Calculated properties

crystal & space group & functional & valence-band split-off energy [eV] & spin-splitting energy ΔE (VB) [meV] & conduction-band spin splitting [meV] \\
\hline
cubic Au$_3$TaSe$_4$ & P$\bar{4}$3m & r2SCAN + spin-orbit coupling & 0.057 & 0.00 & 0.00 \\